compound; space group; method; result
La3SiN; P4/mbm; r²SCAN+rVV10; "intraband plasma frequency 3.10 eV; Fermi-surface rms average of vF 3.86 ×10⁵ m/s; resistivity–mean free path product (ρλ) 21.3 ×10⁻¹⁶ Ω m²; minimum plasma energy ħω_p 2.91 eV; max. plasma freq. 3.44 eV; best-axis ρλ 17.1 ×10⁻¹⁶ Ω m²"
Ga2NiCo; No. 123; r²SCAN; "intraband plasma frequency 6.28 eV; Fermi-surface rms average of vF 8.15 ×10⁵ m/s; resistivity–mean free path product (ρλ) 10.5 ×10⁻¹⁶ Ω m²; minimum plasma energy ħω_p 6.26 eV; max. plasma freq. 6.33 eV; best-axis ρλ 10.3 ×10⁻¹⁶ Ω m²"
trititanium aluminide (Ti3Al); No. 223; r²SCAN; "intraband plasma frequency 2.42 eV; Fermi-surface rms average of vF 2.12 ×10⁵ m/s; resistivity–mean free path product (ρλ) 18.7 ×10⁻¹⁶ Ω m²; spin polarization of the current 32 %"
BiAg2Pd; No. 216; r²SCAN; "intraband plasma frequency 5.20 eV; Fermi-surface rms average of vF 8.68 ×10⁵ m/s; resistivity–mean free path product (ρλ) 16.5 ×10⁻¹⁶ Ω m²"
GdOs2B2; Fddd; r²SCAN; "intraband plasma frequency 2.88 eV; Fermi-surface rms average of vF 4.02 ×10⁵ m/s; resistivity–mean free path product (ρλ) 26.1 ×10⁻¹⁶ Ω m²; minimum plasma energy ħω_p 1.94 eV; max. plasma freq. 3.36 eV; best-axis ρλ 20.1 ×10⁻¹⁶ Ω m²"
InRh3V2; No. 123; r²SCAN; "intraband plasma frequency 3.84 eV; Fermi-surface rms average of vF 3.74 ×10⁵ m/s; resistivity–mean free path product (ρλ) 13.3 ×10⁻¹⁶ Ω m²; minimum plasma energy ħω_p 2.98 eV; max. plasma freq. 4.20 eV; best-axis ρλ 11.5 ×10⁻¹⁶ Ω m²"
AlNbB4; No. 71; r²SCAN; "intraband plasma frequency 5.07 eV; Fermi-surface rms average of vF 7.14 ×10⁵ m/s; resistivity–mean free path product (ρλ) 14.8 ×10⁻¹⁶ Ω m²; minimum plasma energy ħω_p 4.78 eV; max. plasma freq. 5.35 eV; best-axis ρλ 13.5 ×10⁻¹⁶ Ω m²"
Ni5ScB2; No. 71; r²SCAN; "intraband plasma frequency 4.33 eV; Fermi-surface rms average of vF 3.57 ×10⁵ m/s; resistivity–mean free path product (ρλ) 10.3 ×10⁻¹⁶ Ω m²; minimum plasma energy ħω_p 3.17 eV; max. plasma freq. 5.15 eV; best-axis ρλ 7.81 ×10⁻¹⁶ Ω m²"
CaRh6SiAs3; P-6m2; r²SCAN; "intraband plasma frequency 3.20 eV; Fermi-surface rms average of vF 3.61 ×10⁵ m/s; resistivity–mean free path product (ρλ) 18.2 ×10⁻¹⁶ Ω m²; minimum plasma energy ħω_p 2.91 eV; max. plasma freq. 3.34 eV; best-axis ρλ 16.9 ×10⁻¹⁶ Ω m²"
Hf2SbSe6; No. 12; r²SCAN+rVV10; "intraband plasma frequency 1.67 eV; Fermi-surface rms average of vF 3.60 ×10⁵ m/s; resistivity–mean free path product (ρλ) 67.7 ×10⁻¹⁶ Ω m²; minimum plasma energy ħω_p 0.77 eV; max. plasma freq. 1.98 eV; best-axis ρλ 48.1 ×10⁻¹⁶ Ω m²"
Ru3Zr5; No. 123; r²SCAN; "intraband plasma frequency 3.81 eV; Fermi-surface rms average of vF 4.01 ×10⁵ m/s; resistivity–mean free path product (ρλ) 14.5 ×10⁻¹⁶ Ω m²; minimum plasma energy ħω_p 1.95 eV; max. plasma freq. 4.46 eV; best-axis ρλ 10.7 ×10⁻¹⁶ Ω m²"
PdAgS4; No. 13; r²SCAN; "intraband plasma frequency 2.37 eV; Fermi-surface rms average of vF 2.56 ×10⁵ m/s; resistivity–mean free path product (ρλ) 24.9 ×10⁻¹⁶ Ω m²; minimum plasma energy ħω_p 1.70 eV; max. plasma freq. 2.90 eV; best-axis ρλ 18.6 ×10⁻¹⁶ Ω m²"